r2SCAN with HSE06 band edges run on Cu2AlBS4 (I-4), Si on B's site, in the growth that favours it most finished: E_form at the VBM (q = +1) = -0.24 eV, E_form at the VBM (q = 0) = 2.42 eV, E_form at the VBM (q = -1) = 4.55 eV
r2SCAN with HSE06 band edges run on BiGaTeO6 (P312), Ga vacancy defect, in the growth that favours it most (remark: further charges may be stable) finished: E_form at the VBM (q = +1) = 5.07 eV, E_form at the VBM (q = 0) = 5.29 eV, E_form at the VBM (q = -1) = 5.95 eV, E_form at the VBM (q = -2) = 6.46 eV, E_form at the VBM (q = -3) = 7.06 eV
r2SCAN+rVV10 with HSE06 band edges run on WMoS4 (Amm2), N substitutional on S, site 4e at 0.5 0.12 0.83, in the growth that favours it most finished: E_form at the VBM (q = 0) = 1.63 eV, E_form at the VBM (q = -1) = 1.73 eV
r2SCAN with HSE06 band edges run on Sr6YAl(BO3)6 (R-3), F on O's site, site 18f at 0.01 0.26 0.2, in the growth that favours it most (remark: further charges may be stable) finished: E_form at the VBM (q = +1) = -2.63 eV, E_form at the VBM (q = 0) = 2.59 eV, E_form at the VBM (q = -1) = 7.72 eV